compound & space group & system & functional & remark & result \\
\hline
amorphous TiO2 & - & In on Ti's site & HSE06 hybrid DFT & this method failed its lab check; a learned potential made the glass & standard deviation over sites of the transition level above valence band (0/-1) 0.06 eV \\
Ga(010) on an orthorhombic perovskite-type YAlO₃(001) substrate & - & - & r2SCAN+rVV10 with HSE06 band edges & - & electron barrier 3.36 eV \\
Sc3MgN & Pm & - & r2SCAN meta-GGA & - & states at the Fermi level per eV per atom of its element (Sc 3d) 0.81; states at the Fermi level per eV per atom of its element (N 2p) 0.044 \\
Cd₃ZnS₃Se & P3m1, #156 & - & DFT-LDA & - & lowest optical phonon at the zone centre (negative if imaginary) 29.57 cm⁻¹ \\
Zn8TeSe7 & F-43m & electrons & r2SCAN+SOC & - & Seebeck coefficient at 300 K (doping 1e+18 per cm³) -233 μV/K; Seebeck coefficient at 300 K (doping 1e+19 per cm³) -82 μV/K; Seebeck coefficient at 300 K (doping 1e+20 per cm³) -23 μV/K \\
ZnBeS₂ & P-4m2, #115 & - & r2SCAN meta-GGA & - & elastic constant (C11) 161 GPa; elastic constant (C12) 33.1 GPa; elastic constant (C13) 66.3 GPa; elastic constant (C33) 136 GPa; elastic constant (C44) 63.0 GPa; elastic constant (C66) 32.7 GPa \\
BaAg₂SiSe₂S₂ & C2, #5 & - & r2SCAN and r2SCAN+rVV10 & signs depend on the cell's orientation & Pockels coefficient (r41) 0.44 pm/V; Pockels coefficient (r52) 0.34 pm/V \\
Ta₅Mn₄Co & P4/mmm, #123 & - & r2SCAN meta-GGA & - & bulk modulus 246 GPa \\
Ba2CaSi2O6 & R-3m & (0001) surface, ending in Si over Ba & r2SCAN meta-GGA & - & work function 3.61 eV \\
Fe₃H & P-4m2, #115 & - & r2SCAN meta-GGA & - & shear modulus 59 GPa; Young's modulus 158 GPa \\
LiAgCuBr₄ & Imma, #74 & - & r2SCAN+U+rVV10 & - & net moment 0.00 μB per atom \\
BaSnBr₆ & C2/m, #12 & - & r2SCAN+rVV10 & - & energy of formation -1.36 eV per atom \\
Ru2TaSn & I4/mmm & - & r2SCAN meta-GGA & - & states at the Fermi level 0.37 per eV per atom \\
CsRb₃Cd₂Sn₂ & Pm, #6 & v_Rb× (site 1 of 3), supercell size: 32 atoms, reference: pure elements & DFT (PBEsol) & - & defect formation energy 1.15 eV \\
Ca₂Au₆Sn & P-3m1, #164 & - & r2SCAN meta-GGA & - & field gradient Vzz (Ca) -1.48 ×10²¹ V/m²; field gradient's asymmetry (Ca) 0.00; quadrupole coupling size (Ca) 1.46 MHz; highest NQR line (Ca) 0.312 MHz; field gradient Vzz (Sn) 1.44 ×10²¹ V/m²; field gradient's asymmetry (Sn) 0.00 \\
Hf₆MoPt & I4/mmm, #139 & - & r2SCAN meta-GGA & - & interband ε2 (0.5 eV) 88; interband ε2 (0.75 eV) 60; interband ε2 (1 eV) 33; interband ε2 (1.25 eV) 26; interband ε2 (1.5 eV) 21; interband ε2 (2 eV) 18 \\
Sn3PtS6Se2 & P3m1 & -1.2% uniaxial strain along [11-20] & PET-OMat-S+D3(BJ) (machine-learned potential) & - & lowest optical phonon at the zone centre (negative if imaginary) 17.02 cm⁻¹ \\
B6O & R-3m & - & a photodiode's simulation (drift-diffusion, with HSE06's gap and AMSET on r2SCAN's bands) & - & photodiode bandwidth 35.30 GHz; bandwidth-efficiency product 35.30 GHz; saturation current density 2052.9 A/cm²; quantum efficiency at 248 nm 100 % \\
CsPaMoO₆ & Imma, #74 & - & r2SCAN meta-GGA & - & electron density of states mass 2.0 m_e; effective density of conduction states at 300 K 7.2e+19 per cm³; distance to the next conduction band 0.04 eV; hole mass 3.1 m_e; hole density of states mass 5.8 m_e; effective density of valence states at 300 K 3.5e+20 per cm³ \\
BiZn₂O₂(PO₄) & Pnma, #62 & - & r2SCAN meta-GGA & - & elastic constant (C11) 137 GPa; elastic constant (C12) 57.2 GPa; elastic constant (C13) 78.9 GPa; elastic constant (C22) 277 GPa; elastic constant (C23) 81.5 GPa; elastic constant (C33) 205 GPa \\
α-Cu₂As₂O₇ & - & - & r2SCAN meta-GGA & - & elastic constant (C46) 15.6 GPa \\
LaCoAl & C2/m, #12 & - & r2SCAN meta-GGA & - & reflectance (450 nm) 51 %; reflectance (550 nm) 50 %; reflectance (633 nm) 49 %; reflectance (650 nm) 50 % \\
VCoNiGa & I-4m2, #119 & - & r2SCAN meta-GGA & - & mean Bader basin volume (V) 9.8 Å³; mean Bader basin volume (Co) 12.7 Å³; mean Bader basin volume (Ni) 13.0 Å³; mean Bader basin volume (Ga) 12.5 Å³ \\
Cu3(AsO4)2 & P-1 & neutral Cu vacancy, site 1a at 0 0 0, Cu-rich & r2SCAN meta-GGA & - & defect formation energy 3.61 eV \\